Simulation summary

At the r2SCAN+U level, Fe3 Ni2 O24 P6 Sn1 [R3] shows an energy above the ground-state hull of 46 meV per atom, a density of states at the Fermi energy of 0.27 per eV per atom, an unrenormalised electronic heat capacity coefficient of 22.7 mJ/(mol K²), a mass per unit volume of 3.71 g/cm^3 and a formation energy per atom including spin-orbit coupling of -2.103 eV atom⁻¹.

At the r2SCAN+rVV10 level, a-Si₀.₅₃Y₀.₃La₀.₁₇Ox (remark: a learned potential made the glass) shows a S_vib(300 K) of 2.18 k_B per atom and a ZPVE of 83.5 meV per atom.

At the r2SCAN level, Al2 Sn4 Y3 [C2/m] shows an energy above the ground-state hull of 51 meV per atom, a cohesion energy of 4.19 eV atom⁻¹, a density of states at the Fermi energy of 0.36 per eV per atom, an unrenormalised electronic heat capacity coefficient of 7.65 mJ/(mol K²), a mass per unit volume of 5.76 g/cm^3 and a formation energy per atom including spin-orbit coupling of -0.570 eV atom⁻¹.

At the r2SCAN level, Bi6 O19 Sr4 [I23] shows an isochoric heat capacity C_V at T = 50 K of 139 J/(mol K), an isochoric heat capacity C_V at T = 100 K of 287 J/(mol K), an isochoric heat capacity C_V at T = 200 K of 484 J/(mol K), an isochoric heat capacity C_V at T = 298 K of 586 J/(mol K), an isochoric heat capacity C_V at T = 600 K of 682 J/(mol K) and an isochoric heat capacity C_V at T = 1000 K of 708 J/(mol K).

At the r2SCAN+rVV10 level, amorphous Al76Si24 oxynitride with 48% N (remark: a learned potential made the glass) shows a S_vib(300 K) of 1.46 k_B per atom and a ZPVE of 96.9 meV per atom.

At the r2SCAN level, In2 Pt3 Si1 [Cmcm] shows an energy above the ground-state hull of 0.0 meV per atom, a cohesion energy of 5.12 eV atom⁻¹, a density of states at the Fermi energy of 0.29 per eV per atom, an unrenormalised electronic heat capacity coefficient of 4.14 mJ/(mol K²), a mass per unit volume of 12.74 g/cm^3 and a formation energy per atom including spin-orbit coupling of -0.669 eV atom⁻¹.

At the r2SCAN level, Ti3Al [P63/mmc] shows a lowest zone-center optical phonon frequency (negative if imaginary) of 156.2 cm-1, a mean coefficient of linear thermal expansion at T = 300 K of 7.566 ppm/°C, an α_⊥c(300 K) of 7.361 ppm/°C, a linear thermal expansivity along c at 300 K of 7.976 ppm/°C, an overall Grueneisen parameter (T = 300 K) of 1.230 and a Cp (300 K) of 90.16 J/(mol K). As measured, it has a linear thermal expansion coefficient of 12 10⁻⁶/K (D0_19) and a linear thermal expansion coefficient of 12 10⁻⁶/K (296 to 1273 K).

At the r2SCAN, quasi-harmonic to first order, at constant pressure, with the electrons' part, if any level, Al2Ge2O7 [P-1] shows a C_P (r²SCAN, T = 300 K) of 184 J/(mol K).

At the PET-OMat, harmonic, on a structure that the potential relaxed and DFT didn't level, As4 Hf1 Ni4 [I4₁/amd] shows an upper edge divided by lower edge of the lowest-frequency gap in the phonon spectrum computed with a machine-learning force field (1 without a gap) of 1, a zero-point energy from a machine-learned potential of 30.5 meV per atom and a S_vib (298 K, MLIP) of 306.9 J/(mol K).

At the r2SCAN+rVV10 level, Cs1 Ga1 S3 [P2₁/c] shows an isochoric heat capacity C_V at T = 50 K of 46.5 J/(mol K), an isochoric heat capacity C_V at T = 100 K of 75.0 J/(mol K), an isochoric heat capacity C_V at T = 200 K of 102.5 J/(mol K), an isochoric heat capacity C_V at T = 298 K of 113.0 J/(mol K), an isochoric heat capacity C_V at T = 600 K of 121.5 J/(mol K) and an isochoric heat capacity C_V at T = 1000 K of 123.5 J/(mol K).

At the r2SCAN level, Sc5N4 [R-3m] shows an energy above the ground-state hull of 16 meV per atom, a cohesion energy of 6.31 eV atom⁻¹, a density of states at the Fermi energy of 0.28 per eV per atom, an unrenormalised electronic heat capacity coefficient of 5.94 mJ/(mol K²) and a mass per unit volume of 4.01 g/cm^3.

At the PBEsol+DMFT level, Al3 Co2 Zn1 [P4/mmm] shows an electronic heat capacity coefficient of 18.114 mJ/(mol K²).

At the r2SCAN level, La6Ru2Ir [C2/m] shows an energy above the ground-state hull of 101 meV per atom, a cohesion energy of 5.15 eV atom⁻¹, a density of states at the Fermi energy of 0.80 per eV per atom, an unrenormalised electronic heat capacity coefficient of 17.10 mJ/(mol K²), a mass per unit volume of 7.93 g/cm^3 and a formation energy per atom including spin-orbit coupling of -0.332 eV atom⁻¹.

At the PBEsol+DMFT level, the (010) surface of iron chromium sulfide (FeCr2S4) [C2/m] (7.8 Å film) shows an electronic heat capacity coefficient of 40.670 mJ/(mol K²).

At the r2SCAN level, Pd3 Se2 Te2 [C2/m] shows an energy above the ground-state hull of 84 meV per atom, a cohesion energy of 3.41 eV atom⁻¹, a density of states at the Fermi energy of 0.46 per eV per atom, an unrenormalised electronic heat capacity coefficient of 7.56 mJ/(mol K²), a mass per unit volume of 7.49 g/cm^3 and a formation energy per atom including spin-orbit coupling of -0.276 eV atom⁻¹.

According to PBEsol+DMFT, Nb4 Sn3 [I4/mmm] has an electronic heat capacity coefficient of 17.577 mJ/(mol K²).

At the r2SCAN+U level, ScSnMoO6 [P42nm] shows a vibrational entropy at 50 K of 6.3 J/(mol K), a vibrational entropy at 100 K of 30.6 J/(mol K), a vibrational entropy at 200 K of 95.4 J/(mol K), a vibrational entropy at 298 K of 154.8 J/(mol K), a vibrational entropy at 600 K of 288.0 J/(mol K) and a vibrational entropy at 1000 K of 396.9 J/(mol K).

At the r2SCAN level, hexagonal Laves phase ScRu₂ shows an energy above the ground-state hull of 0.0 meV per atom, a cohesion energy of 5.94 eV atom⁻¹, a density of states at the Fermi energy of 1.01 per eV per atom, an unrenormalised electronic heat capacity coefficient of 7.14 mJ/(mol K²) and a mass per unit volume of 8.48 g/cm^3.

At the r2SCAN level, B2 Cd1 F1 K1 O6 Zn2 [P3̄1c] shows an isochoric heat capacity C_V at T = 50 K of 57 J/(mol K), an isochoric heat capacity C_V at T = 100 K of 122 J/(mol K), an isochoric heat capacity C_V at T = 200 K of 191 J/(mol K), an isochoric heat capacity C_V at T = 298 K of 230 J/(mol K), an isochoric heat capacity C_V at T = 600 K of 286 J/(mol K) and an isochoric heat capacity C_V at T = 1000 K of 308 J/(mol K).

At the r2SCAN level, La2CoIr3Si4 [P-4m2] shows an energy above the ground-state hull of 49 meV per atom, a cohesion energy of 6.22 eV atom⁻¹, a density of states at the Fermi energy of 0.60 per eV per atom, an unrenormalised electronic heat capacity coefficient of 14.2 mJ/(mol K²), a mass per unit volume of 9.81 g/cm^3 and a formation energy per atom including spin-orbit coupling of -0.956 eV atom⁻¹.

At the r2SCAN+U level, CaFeO2 [P-421m] shows an isochoric heat capacity C_V at T = 50 K of 10.4 J/(mol K), an isochoric heat capacity C_V at T = 100 K of 35.6 J/(mol K), an isochoric heat capacity C_V at T = 200 K of 68.8 J/(mol K), an isochoric heat capacity C_V at T = 298 K of 82.8 J/(mol K), an isochoric heat capacity C_V at T = 600 K of 94.8 J/(mol K) and an isochoric heat capacity C_V at T = 1000 K of 98.0 J/(mol K).

At the PET-OMAD-S (machine-learned potential) level, S2 Se1 Sr3 [P3̄m1] shows a standard entropy at 298.15 K of 220.98 J/(mol K).

At the r2SCAN level, Ag1 Au2 Mg1 [Pmmn] shows an energy above the ground-state hull of 1 meV per atom, a cohesion energy of 3.22 eV atom⁻¹, a density of states at the Fermi energy of 0.24 per eV per atom, an unrenormalised electronic heat capacity coefficient of 2.28 mJ/(mol K²), a mass per unit volume of 12.61 g/cm^3 and a formation energy per atom including spin-orbit coupling of -0.365 eV atom⁻¹.

At the r2SCAN+rVV10 level, a-In–Ge–Se (13 at.% In, 15 at.% Ge and 72 at.% Se) (remark: a learned potential made the glass) shows a S_vib(300 K) of 5.02 k_B per atom and a ZPVE of 26.1 meV per atom.